DFT results

AM05 predicts that NbNi2Al3 in P4/mmm has a cell volume V of 79.53 Å³, a number of atoms in the cell of 6 and a volume per atom of 13.26 Å³. r²SCAN+rVV10 gives Tb2Tl3SbSe6 in C2/m a volume of the unit cell (24 atoms) of 685.4 Å³.